Simulation summary

- FeCoNi2 [Pmm2]: PBE cell volume V (4 atoms) 44.68 Å³
- hexagonal close-packed Zn: r2SCAN cell volume (2 atoms) 28.66 Å³
- LiLu(CN2)2 [Pbcn]: r2SCAN unit cell volume (32 atoms) 400.3 Å³
- RuIr8 [I4/mmm]: r2SCAN volume of the conventional unit cell (18 atoms) 254.2 Å³
- Ge4SSe2Te [P4mm]: PBEsol cell volume 179.6 Å³, number of formula units Z 1
- Mg4HfZr3Ni8 [I4/mmm]: PBEsol unit cell volume 471.8 Å³, number of formula units Z 2
- Mg2Pd4SnSi [R-3m]: r2SCAN unit-cell volume (hexagonal axes) 373.9 Å³, number of formula units Z 3, volume per atom 15.58 Å³
- PbSiSe3 [C2/m]: r2SCAN+rVV10 cell volume (20 atoms) 552.0 Å³, volume per atom 27.60 Å³